Computed values

Formula	Symmetry	Theory	Result
Tl3Sr2PaS6	C2/m, #12	r2SCAN+rVV10	electron mass (along b) 23 m_e; electron mass (at 2° from a) 24 m_e; electron mass (at 2° from the normal to the ab plane) 38 m_e
CaMn2O(PO4)2	Pnma, #62	r2SCAN+U	electron mass (along b) 0.70 m_e; electron mass (along c) 2.1 m_e
RaPbCl4	P4/mmm, #123	r2SCAN+rVV10	electron mass (in the ab plane) 0.36 m_e; electron mass (along c) 1.0 m_e
C19H16AuClN2	Cc, #9	r2SCAN+rVV10	electron mass (at 3° from c) 2.7 m_e; electron mass (at 3° from the normal to the bc plane) 13 m_e; electron mass (along b) 26 m_e